Computed values

rev-vdW-DF2 gives HfSn3TeS7 (#6) a cell volume (12 atoms) of 291.2 Å³.
PET-OMAD-S (machine-learned potential) predicts that Sn4S5 (I4/m) has a unit cell volume of 426.0 Å³ and a number of atoms in the cell of 18.
r²SCAN predicts that Cd2Hg3S2Se3 (#8) has a cell volume of 558.2 Å³ and a number of atoms in the cell of 20.
r²SCAN predicts that TiNb3Al2C2 (#156) has a conventional cell volume of 114.8 Å³ and a number of atoms in the cell of 8.
PET-OMat-S (machine-learned potential) gives Hf2Cu2GeSiSb2 (P-4m2) a unit-cell volume of 147.4 Å³ and a number of atoms in the cell of 8.
r²SCAN predicts that FePtO4 (Cmmm) has a volume of the conventional unit cell of 127.1 Å³ and a number of atoms in the cell of 12.
PBEsol gives CsCaBiBr6 (#163) a volume of the conventional unit cell (Z = 2) of 752.5 Å³ and a volume per atom of 41.81 Å³.
r2SCAN+D3(BJ) gives chalcopyrite CuBSe2 a unit-cell volume (Z = 4) of 266.1 Å³.
r²SCAN gives Dy5Ru2Te2 (#64) a cell volume (Z = 4) of 927.4 Å³.
PBEsol predicts that Au8Sn (#139) has a volume of the conventional unit cell of 316.9 Å³, a number of formula units Z of 2 and a volume per atom of 17.60 Å³.
r2SCAN+rVV10 gives CdI2-type TiCl2 (#164) a unit cell volume of 65.07 Å³ and a number of atoms in the cell of 3.
MACE-MPA-0 (machine-learned potential) predicts that BaSrSn4 (P2/m) (remark: doubtful: it relaxed to a cell whose proportions differ from the given one's by over 8%) has a unit cell volume of 202.3 Å³ and a number of formula units Z of 1.
PET-MAD-S 1.6 (machine-learned potential) predicts that α-LiGaO2 has a unit cell volume (hexagonal axes, 12 atoms) of 105.5 Å³.
PBE gives LuNiB2 (#62) a conventional cell volume of 179.5 Å³ and a number of formula units Z of 4.
SevenNet-0 (machine-learned potential) gives Li2AgSn2 (#141) a unit cell volume (Z = 4) of 432.3 Å³.
RPBE gives HgMgZnSe3 (P1) a conventional cell volume (6 atoms) of 170.9 Å³.